Computed values

formula & space group & theory & result \\
\hline
KAuF4 & Pm-3m & r2SCAN meta-GGA & cell volume V (18 atoms) 422.1 Å³ \\
strontium metagermanate & Pm$\bar{3}$m, No. 221 & optB86b-vdW & cell volume V (Z = 1) 55.90 Å³; volume per atom 11.18 Å³ \\
Ti$_3$SiC & Cmcm, No. 63 & HSE06 hybrid DFT & cell volume V (20 atoms) 266.3 Å³; volume per atom 13.32 Å³ \\
SrBaB$_2$F$_{10}$ & Imm2, No. 44 & r2SCAN meta-GGA & cell volume V 362.3 Å³; number of formula units Z 2 \\
zirconium(IV) carbide & P6$_3$/mmc, No. 194 & PW91 & cell volume V 51.88 Å³; number of atoms in the cell 4 \\
beryllium monoxide & I4/m, No. 87 & r2SCAN meta-GGA & cell volume V 127.8 Å³; number of formula units Z 8 \\
BiInSe$_3$ (bismuth indium selenide) & P2$_1$/m, No. 11 & r2SCAN+rVV10 & cell volume V (Z = 2) 279.3 Å³ \\
γ-trigermanium tetranitride & - & r2SCAN+D4 & cell volume V 549.9 Å³; number of atoms in the cell 56 \\
Ba-Sr-Ca compound Ba$_2$Sr$_6$Ca & C2/m, No. 12 & r2SCAN meta-GGA & cell volume V 1030 Å³; number of atoms in the cell 18 \\
ThSnB & P63/mmc & DFT (PBE) & cell volume V 124.4 Å³; number of formula units Z 2 \\
Ti$_2$Cd$_4$O (titanium cadmium oxide) & P$\bar{3}$m1, No. 164 & r2SCAN meta-GGA & cell volume V 243.5 Å³; number of atoms in the cell 14 \\
PrCOB & Cm, No. 8 & BLYP & cell volume V 486.0 Å³; number of atoms in the cell 36; volume per atom 13.50 Å³ \\